r²SCAN with HSE06 band edges run on BaRh2Ge4S6 in Pbca, Rh vacancy, in the growth that favours it most finished: energy of formation for net charge +1 with the electron chemical potential at the VBM = 1.62 eV, energy of formation for net charge 0 with the electron chemical potential at the VBM = 2.50 eV, energy of formation for net charge -1 with the electron chemical potential at the VBM = 3.43 eV, energy of formation for net charge -2 with the electron chemical potential at the VBM = 4.88 eV, energy of formation for net charge -3 with the electron chemical potential at the VBM = 6.41 eV
DFT-r2SCAN run on Mg2ScNi3 in P4/mmm (remark: without LO-TO splitting) finished: maximum zone-center phonon frequency (no LO-TO splitting) = 337 1/cm